{"compound": "PdSrF₄", "space_group": "I4/mcm, no. 140", "method": "r²SCAN with spin–orbit coupling", "remark": "The undoped crystal's own electrons and holes change the coefficient by 10 μV/K or more up to 10¹⁸ per cm³ at 900 K, and the second set's often at heavier doping and lower temperature too. Those values hang on the gap, and on giving electrons and holes the same relaxation time. r2SCAN usually makes a gap too narrow. HSE06 gives these bands a gap of 3.58 eV; The holes are so heavy that they may hop rather than move in bands, which the calculation assumes", "intrinsic Seebeck coefficient at 900 K with DOS scattering [μV K⁻¹]": -928}
{"compound": "Na3Fe2SnO6", "space_group": "C2", "method": "r²SCAN+U shifted to the HSE06 gap", "refractive index n (λ → ∞)": 1.95, "high-frequency relative permittivity": 3.82, "refractive index at 589 nm": 1.76, "Δn(λ → ∞)": 0.183, "birefringence at 589 nm": 0.575, "photon energy at which the direct absorption coefficient reaches 1 μm⁻¹ [eV]": 1.90}